First-principles data

ScMo$_{2}$S$_{4}$Cl$_{3}$ (P312, trigonal) was studied in r2SCAN+rVV10, harmonic, at constant volume, where its harmonic heat capacity at 298 K by r2SCAN equals 216 J/(mol K). Sr$_{2}$Zr$_{7}$O$_{16}$ (R$\bar{3}$, rhombohedral) was studied in r2SCAN, harmonic, at constant volume, where its harmonic heat capacity at 298 K by r2SCAN equals 482 J/(mol K). Within r2SCAN, harmonic, at constant volume, hexagonal-diamond Ge (P63/mmc) is found to have a harmonic heat capacity at 298 K by r2SCAN of 23.0 J/(mol K). In the lab, Ge (Fd-3m) shows a heat capacity of 23.5 J/(mol K) (293 K). AgHg$_{2}$GaTe$_{4}$ (I$\bar{4}$2m, tetragonal) was studied in r2SCAN+rVV10, harmonic, at constant volume, where its harmonic heat capacity at 298 K by r2SCAN equals 194.4 J/(mol K). CsCl-type YCu was studied in r2SCAN, harmonic, at constant volume, where its harmonic heat capacity at 298 K by r2SCAN equals 48.6 J/(mol K). Within r2SCAN+rVV10, harmonic, at constant volume, ordered CdTe$_{0.5}$Se$_{0.5}$ (I$\bar{4}$2d, tetragonal) (element: Te) is found to have a harmonic heat capacity at 298 K by r2SCAN of 48.4 J/(mol K). Within r2SCAN, harmonic, at constant volume, Sc$_{3}$HfIr$_{4}$ (P4/mmm, tetragonal) is found to have a harmonic heat capacity at 298 K by r2SCAN of 188.0 J/(mol K). Within r2SCAN, harmonic, at constant volume, LiBaPO$_{4}$ (P6$_{3}$, hexagonal) is found to have a harmonic heat capacity at 298 K by r2SCAN of 119.7 J/(mol K). Within r2SCAN, harmonic, at constant volume, Zr$_{3}$Ni$_{4}$Si$_{4}$ (Immm, orthorhombic) is found to have a harmonic heat capacity at 298 K by r2SCAN of 242 J/(mol K). Within r2SCAN, harmonic, at constant volume, TiNi (P31m, trigonal) is found to have a harmonic heat capacity at 298 K by r2SCAN of 46.6 J/(mol K). As measured, TiNi (phase not stated) has a heat capacity of 48.2 J/(mol K) (approximate value). Th$_{3}$CO$_{4}$ (R$\bar{3}$m, rhombohedral) was studied in r2SCAN, harmonic, at constant volume, where its harmonic heat capacity at 298 K by r2SCAN equals 167.2 J/(mol K). Within r2SCAN, harmonic, at constant volume, LaRhIn (P$\bar{6}$2m, hexagonal) is found to have a harmonic heat capacity at 298 K by r2SCAN of 73.5 J/(mol K). Sc$_{5}$As$_{4}$Se (I4/m, tetragonal) was studied in r2SCAN+rVV10, harmonic, at constant volume, where its harmonic heat capacity at 298 K by r2SCAN equals 232 J/(mol K). Co$_{7}$PdSi$_{16}$ (Fm$\bar{3}$m, cubic) was studied in r2SCAN, harmonic, at constant volume, where its harmonic heat capacity at 298 K by r2SCAN equals 504 J/(mol K). Within r2SCAN, harmonic, at constant volume, MgIn$_{2}$N$_{2}$ (R$\bar{3}$m, rhombohedral) is found to have a harmonic heat capacity at 298 K by r2SCAN of 103.5 J/(mol K). Within r2SCAN, harmonic, at constant volume, Mg$_{2}$Zr$_{3}$N$_{5}$ (I4/mmm, tetragonal) is found to have a harmonic heat capacity at 298 K by r2SCAN of 192 J/(mol K). CdGa$_{2}$SiP$_{4}$ (I$\bar{4}$2m, tetragonal) was studied in r2SCAN, harmonic, at constant volume, where its harmonic heat capacity at 298 K by r2SCAN equals 172.0 J/(mol K). Ba$_{2}$(O$_{2}$)F$_{2}$ (C2/m, monoclinic) was studied in r2SCAN, harmonic, at constant volume, where its harmonic heat capacity at 298 K by r2SCAN equals 133.8 J/(mol K). Sc$_{5}$WRu$_{6}$ (Cmmm, orthorhombic) was studied in r2SCAN, harmonic, at constant volume, where its harmonic heat capacity at 298 K by r2SCAN equals 277 J/(mol K). Zr$_{4}$N$_{5}$ (I4/m, tetragonal) was studied in r2SCAN, harmonic, at constant volume, where its harmonic heat capacity at 298 K by r2SCAN equals 174.6 J/(mol K). Within r2SCAN, harmonic, at constant volume, LuSnSbO$_{6}$ (P312, trigonal) is found to have a harmonic heat capacity at 298 K by r2SCAN of 167.4 J/(mol K). Within r2SCAN, harmonic, at constant volume, FeSi-type RuSi (P213) is found to have a harmonic heat capacity at 298 K by r2SCAN of 42.8 J/(mol K). Ca$_{2}$RuH$_{6}$ (Fm$\bar{3}$m, cubic) was studied in r2SCAN, harmonic, at constant volume, where its harmonic heat capacity at 298 K by r2SCAN equals 108.0 J/(mol K). Ag (Pnnm, orthorhombic) was studied in r2SCAN, harmonic, at constant volume, where its harmonic heat capacity at 298 K by r2SCAN equals 24.4 J/(mol K). Experimentally, Ag (fcc (A1), Fm-3m) has a heat capacity of 25.5 J/(mol K) (298 K). Within r2SCAN, harmonic, at constant volume, Ta2Te2S (P21/m) is found to have a harmonic heat capacity at 298 K by r2SCAN of 117.0 J/(mol K). Within r2SCAN, harmonic, at constant volume, HfAs (Fm$\bar{3}$m, cubic) is found to have a harmonic heat capacity at 298 K by r2SCAN of 47.6 J/(mol K). Within r2SCAN, harmonic, at constant volume, SrZrGeO5 (C2/c) (element: Sr) is found to have a harmonic heat capacity at 298 K by r2SCAN of 152.8 J/(mol K). Sc$_{8}$Ti$_{10}$N$_{21}$ (C2/m, monoclinic) was studied in r2SCAN, harmonic, at constant volume, where its harmonic heat capacity at 298 K by r2SCAN equals 714 J/(mol K). Within r2SCAN, harmonic, at constant volume, BiInO$_{3}$ (Pna2$_{1}$, orthorhombic) is found to have a harmonic heat capacity at 298 K by r2SCAN of 104.5 J/(mol K). Within r2SCAN, harmonic, at constant volume, Au (I$\bar{4}$3d, cubic) is found to have a harmonic heat capacity at 298 K by r2SCAN of 24.6 J/(mol K). As measured, Au (Fm-3m) has a heat capacity of 25.6 J/(mol K) (300 K). Sr$_{2}$HfO$_{4}$ (P4$_{2}$/ncm, tetragonal) was studied in r2SCAN, harmonic, at constant volume, where its harmonic heat capacity at 298 K by r2SCAN equals 146.3 J/(mol K). ZnBeO$_{2}$ (I$\bar{4}$2d, tetragonal) was studied in r2SCAN, harmonic, at constant volume, where its harmonic heat capacity at 298 K by r2SCAN equals 65.6 J/(mol K).